DFT results

[MACE-MPA-0 (machine-learned potential)] BaCdAu2Ag in F222: cell volume (Z = 4) = 517.7 Å³
[r²SCAN+rVV10] TmH2Cl in R-3m: unit-cell volume (hexagonal axes) = 325.2 Å³, number of atoms in the cell = 24
[r2SCAN meta-GGA] Co2Ge2STe3 in R3m: volume of the unit cell (hexagonal axes) = 538.1 Å³, number of atoms in the cell = 24
[HSE06+D3] Ba3O2(CN2) in P-3m1: unit cell volume = 158.4 Å³, number of formula units Z = 1, volume per atom = 19.80 Å³
[r2SCAN meta-GGA] KTcO(AsO4) in C2/c: unit cell volume = 424.3 Å³, number of atoms in the cell = 32
[GFN1-xTB (tight binding)] Si5C3 in P3m1: unit cell volume (Z = 1) = 108.7 Å³
[PET-OMat-S (machine-learned potential)] PtNiGe2 in Pmc21: cell volume V (Z = 2) = 121.9 Å³
[PET-MAD-S 1.6 (machine-learned potential)] V4C in Pm-3m: unit cell volume (Z = 1) = 61.75 Å³
[r2SCAN meta-GGA] AcRu2B2 in Fddd: cell volume (40 atoms) = 629.2 Å³
[DFT (PBEsol)] KLiTa2O6 in R3: unit cell volume (hexagonal axes) = 369.5 Å³, number of formula units Z = 3
[r2SCAN meta-GGA] Pb2NbTaO6 in P4/mmm: unit cell volume = 133.8 Å³, number of atoms in the cell = 10
[rVV10] TaPt2SSe5 in P3m1: unit-cell volume = 199.8 Å³, number of atoms in the cell = 9
[OFR2] In4Bi in P-3m1: unit cell volume (5 atoms) = 134.9 Å³
[DFT (PBEsol)] Sb2InS4Cl in P-1 (remark: doubtful): unit-cell volume (Z = 1) = 174.8 Å³, volume per atom = 21.85 Å³
[PET-OMat-S+D3(BJ) (machine-learned potential)] LaSc6InN8 in C2/m: conventional cell volume = 395.6 Å³, number of atoms in the cell = 32
[HSE06 hybrid DFT] SiCN2 in Pmn21: volume of the conventional unit cell (8 atoms) = 70.79 Å³, volume per atom = 8.849 Å³
[r²SCAN+rVV10] C4H6B12Cs2I12N2 in C2/m: volume of the conventional unit cell (76 atoms) = 1765 Å³
[rev-vdW-DF2] Zr2N in R-3m: unit cell volume (hexagonal axes, 9 atoms) = 145.5 Å³
[r2SCAN meta-GGA] Nb5B6 in Cmmm: unit cell volume = 237.8 Å³, number of formula units Z = 2
[HSE06 hybrid DFT] LiNiF4 in P-421m: conventional cell volume = 125.8 Å³, number of atoms in the cell = 12
[r2SCAN meta-GGA] K2RhF6 (potassium hexafluororhodate(IV)) in P-3m1: unit cell volume (9 atoms) = 129.7 Å³, volume per atom = 14.41 Å³
[r2SCAN meta-GGA] RbBiO3 in Pm-3m: unit-cell volume (5 atoms) = 76.30 Å³, volume per atom = 15.26 Å³
[DFT (PBEsol)] monoclinic potassium hexachlorotellurate: unit cell volume (Z = 2) = 530.9 Å³
[HSE06 hybrid DFT] W2Ti in Cmcm: unit cell volume (Z = 4) = 190.2 Å³
[DFT (PBEsol)] Mn6SiGe in P4/mmm (remark: doubtful): cell volume = 88.75 Å³, number of formula units Z = 1
[r2SCAN meta-GGA] ScHfN2 in P63/mmc: volume of the conventional unit cell (8 atoms) = 91.60 Å³
[DFT-LDA] Hf5FeZn4 in P4/mmm: unit cell volume (10 atoms) = 162.7 Å³, volume per atom = 16.27 Å³
[MACE-MPA-0 (machine-learned potential)] Ba3Sc2O7 in I4/mmm: unit-cell volume (Z = 2) = 387.1 Å³
[DFT-LDA] CoAl in Cm (remark: doubtful): volume of the conventional unit cell (Z = 6) = 136.4 Å³, volume per atom = 11.36 Å³
[r2SCAN meta-GGA] Sr2BiOsO6 in C2/m: volume of the conventional unit cell (Z = 2) = 289.0 Å³
[DFT (PBEsol)] Si5C2Ge2Sn in R3m: cell volume V (hexagonal axes) = 513.2 Å³, number of formula units Z = 3
[r2SCAN meta-GGA] ZrNbMoN5 in P21: unit cell volume = 426.2 Å³, number of formula units Z = 4